Calculated properties

Ba2TiSnO6 (No. 25) was studied in MACE-MPA-0 (machine-learned potential), where its conventional cell volume equals 140.0 Å³ and its number of formula units Z equals 1.
NbNi3 (Pm-3m) was studied in MACE-MPA-0 (machine-learned potential), where its cell volume V (Z = 1) equals 50.47 Å³.
Within HSE06 hybrid DFT, Ti2V4CN5 (No. 156) is found to have a unit cell volume (12 atoms) of 106.3 Å³.
Within DFT (PBEsol), ZnIn2Se2S2 (No. 35) is found to have a unit cell volume of 349.6 Å³, a number of formula units Z of 2 and a volume per atom of 24.97 Å³.
Within r2SCAN meta-GGA, ZnAl2SnSb4 (No. 111) is found to have a conventional cell volume of 243.8 Å³ and a number of atoms in the cell of 8.
Within revTPSS, HoRh2 (Fd-3m) is found to have a unit cell volume of 409.7 Å³, a number of formula units Z of 8 and a volume per atom of 17.07 Å³.
Within r2SCAN meta-GGA, RbNbO3 (No. 160) is found to have a cell volume (hexagonal axes, 15 atoms) of 205.8 Å³ and a volume per atom of 13.72 Å³.
Within MS2, Cd3GeN (Pm-3m) is found to have a cell volume V (5 atoms) of 93.90 Å³.
Within LDA+SOC, Ca3AsSb (No. 221) is found to have a unit-cell volume of 153.8 Å³, a number of formula units Z of 1 and a volume per atom of 30.76 Å³.
Within HSE12, TaCuGa2 (P4/mmm) is found to have a conventional cell volume of 58.58 Å³, a number of formula units Z of 1 and a volume per atom of 14.64 Å³.
Within r2SCAN meta-GGA, NbSi (No. 62) is found to have a unit cell volume of 123.0 Å³, a number of formula units Z of 4 and a volume per atom of 15.37 Å³.
Within RPBE, ferroelectric orthorhombic ZrO2 is found to have a volume of the unit cell (12 atoms) of 142.8 Å³.
CuAu-type In0.5Ga0.5As was studied in PET-OMAD-S+D3(BJ) (machine-learned potential), where its conventional cell volume (4 atoms) equals 98.48 Å³ and its volume per atom equals 24.62 Å³.
Ir2Ag5 (No. 12) was studied in HSE06 hybrid DFT, where its unit cell volume equals 233.7 Å³ and its number of atoms in the cell equals 14.
Within PET-OMat-S (machine-learned potential), RuCrN2 (P3m1) is found to have a unit cell volume (Z = 1) of 44.16 Å³ and a volume per atom of 11.04 Å³.
Ac2Se2Te (P-3m1) was studied in MACE-MPA-0+D3(BJ) (machine-learned potential), where its unit cell volume equals 168.0 Å³ and its number of atoms in the cell equals 5.